Calculated properties

We ran r²SCAN, harmonic, at constant volume on YPb (Cmcm, orthorhombic) and found that its C_V(298 K) from r2SCAN harmonic phonons is 48.8 J/(mol K).
When AlP2 (Pa-3, cubic) is calculated with PBEsol, harmonic, the ratio of upper to lower edge frequency of the lowest phonon band gap (PBEsol, 1 if no gap) is 1.3, the zero-point vibrational energy calculated with PBEsol is 47.1 meV/atom and the PBEsol vibrational entropy S_vib at 298 K is 73.2 J/(mol K).